Calculated properties

Crystal, Symmetry, Method, Calculated band gap [eV]
Bi2In5SbSnTe, P1, LDA, 0.00
CaIO6Rh, P312, RS-DDH, 3.73
Al2CuHf2Ni3, P3m1, r2SCAN, 0.00
C19H14NOPS, P-1, HSE06, 4.06